[DFT (r2SCAN)] Ca1 Pt1 Zn3 (110) in Cmcm, 20.5 Å slab: mean distance to the nearest neighbour = 2.605 Å, distance between the film's outermost nuclei = 18.57 Å, shortest distance between two atoms = 2.446 Å
[DFT (r2SCAN)] Be1 Ca1 F4 in I41/a, sheared by +1.8% between the [110] and [001] axes: mean distance to the nearest neighbour = 1.692 Å, shortest distance from Ca to its first shell of neighbours = 2.333 Å, longest distance from Ca to its first shell of neighbours = 2.410 Å
[DFT (r2SCAN)] Co1 Sn1 Ti1 in P-62m, with the lattice vectors of ZrCoSn: mean distance to the nearest neighbour = 2.657 Å, mean distance from the Ti site to its 11 nearest neighbours = 2.934 Å
[r2SCAN+D3(BJ)] Sn2O3 in C2/m, sheet, 2 layers: mean distance to the nearest neighbour = 2.071 Å, height between the outermost atoms = 11.62 Å, mean spacing of the layers = 6.655 Å
[DFT (r2SCAN)] V2In in I4/mmm, -3% biaxial strain in the (001) plane, other dimensions held: mean distance to the nearest neighbour = 2.569 Å, shortest distance from In to its first shell of neighbours = 2.835 Å, longest distance from In to its first shell of neighbours = 3.089 Å
[DFT (r2SCAN)] In2 La1 Pd8 (010) in P-1, 6.2 Å slab: mean distance to the nearest neighbour = 2.740 Å, distance between the film's outermost nuclei = 5.350 Å, shortest distance between two atoms = 2.704 Å
[DFT (r2SCAN)] Cd1 Cu1 Ga1 S3 in Cm, +3% biaxial strain in (001), no Poisson relaxation: mean distance to the nearest neighbour = 2.358 Å, shortest distance from Ga to its first shell of neighbours = 2.270 Å, longest distance from Ga to its first shell of neighbours = 2.413 Å
[DFT (r2SCAN)] ordered Fr3SeI0.5Br0.5 in P-6m2, +2% biaxial strain in (0001), no Poisson relaxation: mean distance to the nearest neighbour = 3.651 Å, shortest distance from Br to its first shell of neighbours = 4.436 Å, longest distance from Br to its first shell of neighbours = 4.436 Å
[r2SCAN+D3(BJ)] ordered Hf0.5Zr0.5S1.25Te0.75 in Pm, nanosheet, layer number N = 1: mean distance to the nearest neighbour = 2.632 Å, height between the outermost atoms = 3.918 Å, lattice constant a = 3.711 Å, lattice constant b = 13.08 Å
[DFT (r2SCAN)] BaY2S2Se2 in Cccm, on the lattice of BaIn2S2Se2: mean distance to the nearest neighbour = 2.689 Å, mean distance from the Y site to its 4 nearest neighbours = 2.658 Å
[DFT (r2SCAN)] Fe3 Pd4 Ru1 Sc8 in I4/mmm, uniaxial ε_[001] = +1%, ε⊥ = 0: mean distance to the nearest neighbour = 2.749 Å, shortest distance from Pd to its first shell of neighbours = 2.842 Å, longest distance from Pd to its first shell of neighbours = 3.237 Å
[DFT (r2SCAN)] ordered Ta0.5Nb0.5W in C2/m, with the lattice vectors of TaW2Mo: mean distance to the nearest neighbour = 2.753 Å, mean distance from the Nb site to its 8 nearest neighbours = 2.764 Å
[DFT (r2SCAN)] Hf1 Mo1 Ni1 Si2 in I-4m2, with the lattice vectors of HfCoNiSi2: mean distance to the nearest neighbour = 2.346 Å, mean distance from the Mo site to its 4 nearest neighbours = 2.281 Å
[DFT (r2SCAN)] Cu2 La1 Mg1 Zn2 in P-3m1, with the lattice vectors of MgLaAu2Zn2: mean distance to the nearest neighbour = 2.775 Å, mean distance from the Cu site to its 10 nearest neighbours = 2.937 Å
[DFT (r2SCAN)] HfMo2Si2C5 in P3m1, on the lattice of TiMo2Si2C5: mean distance to the nearest neighbour = 1.930 Å, mean distance from the Hf site to its 4 nearest neighbours = 2.091 Å
[DFT (r2SCAN)] Sc5Ir4Ga in P4/mmm, (110) surface, 9.1 Å film: mean distance to the nearest neighbour = 2.720 Å, distance between the film's outermost nuclei = 7.086 Å, shortest distance between two atoms = 2.623 Å
[DFT (r2SCAN)] Ni3Te2Se4 in C2/m, (010) surface, 5.5 Å film: mean distance to the nearest neighbour = 2.341 Å, distance between the film's outermost nuclei = 3.800 Å, shortest distance between two atoms = 2.253 Å
[hybrid DFT (HSE06)] Cd1 Se1 in P42/mnm, +4.5% biaxial strain in (100), no Poisson relaxation: mean distance to the nearest neighbour = 2.731 Å, shortest distance from Cd to its first shell of neighbours = 2.731 Å, longest distance from Cd to its first shell of neighbours = 2.787 Å
[DFT-PBEsol] As1 F3 O4 Sn3 in P1, with the lattice vectors of Ge3AsO4F3: mean distance to the nearest neighbour = 1.925 Å, mean distance from the Sn site to its 3 nearest neighbours = 2.176 Å
[DFT (r2SCAN)] FeCu2Ga4 in I4/mmm, -3% biaxial strain in the (100) plane, other dimensions held: mean distance to the nearest neighbour = 2.392 Å, shortest distance from Ga to its first shell of neighbours = 2.355 Å, longest distance from Ga to its first shell of neighbours = 2.805 Å
[DFT (r2SCAN)] Al5 Pd1 Rh4 (110) in P4/mmm, 4.2 Å slab: mean distance to the nearest neighbour = 2.537 Å, distance between the film's outermost nuclei = 2.076 Å, shortest distance between two atoms = 2.517 Å
[DFT (r2SCAN)] Ga2 O6 V7 in C2/m, with the lattice vectors of Ti7Ga2O6: mean distance to the nearest neighbour = 2.064 Å, mean distance from the V site to its first shell of neighbours = 2.033 Å
[DFT (r2SCAN)] Au1 Hf1 Pd2 (110) in P4/mmm, 9.7 Å slab: mean distance to the nearest neighbour = 2.718 Å, distance between the film's outermost nuclei = 7.668 Å, shortest distance between two atoms = 2.671 Å
[DFT (r2SCAN)] gamma-TaNO, sheared by +1.5% between the [100] and [010] axes: mean distance to the nearest neighbour = 1.946 Å, shortest distance from O to its first shell of neighbours = 1.915 Å, longest distance from O to its first shell of neighbours = 1.980 Å
[r2SCAN+D3(BJ)] Cu1 Ga1 Te2 in Pm, +1.6% biaxial strain in (001), no Poisson relaxation: mean distance to the nearest neighbour = 2.643 Å, shortest distance from Ga to its first shell of neighbours = 2.639 Å, longest distance from Ga to its first shell of neighbours = 2.721 Å
[DFT (r2SCAN)] V8Ta in I4/mmm, +1.5% biaxial strain in the (001) plane, other dimensions held: mean distance to the nearest neighbour = 2.553 Å, shortest distance from Ta to its first shell of neighbours = 2.739 Å, longest distance from Ta to its first shell of neighbours = 3.129 Å
[DFT (r2SCAN)] ordered Rb2S0.5Se0.5 in P4/mmm, +1% biaxial strain in (001), no Poisson relaxation: mean distance to the nearest neighbour = 3.427 Å, shortest distance from Rb to its first shell of neighbours = 3.417 Å, longest distance from Rb to its first shell of neighbours = 4.068 Å
[DFT (r2SCAN)] Co3 Rh1 Ti4 in P4/mmm, with the lattice vectors of Sc4RhCo3: mean distance to the nearest neighbour = 2.700 Å, mean distance from the Ti site to its first shell of neighbours = 2.832 Å
[DFT (r2SCAN)] CoAl5 in P-3m1, (10-10) surface, 7.3 Å film: mean distance to the nearest neighbour = 2.563 Å, distance between the film's outermost nuclei = 7.122 Å, shortest distance between two atoms = 2.393 Å
[DFT (r2SCAN)] W4Cu3 in P6/mmm, on the lattice of Nb4Cu3: mean distance to the nearest neighbour = 2.565 Å, mean distance from the W site to its first shell of neighbours = 2.927 Å
[DFT-PBEsol] LaNi2SnP, (100) film, about 11 Å thick (on the ordered crystal's own axes), with Y for the outermost La: mean distance to the nearest neighbour = 2.468 Å, height between the outermost atoms = 8.941 Å, distance from a replaced site to the nearest atom of the rest of the film = 2.800 Å
[DFT-PBEsol] ordered KAlI0.5Br2.5 in P1, with the lattice vectors of K2In2IBr5: mean distance to the nearest neighbour = 2.756 Å, mean distance from the Al site to its 6 nearest neighbours = 2.907 Å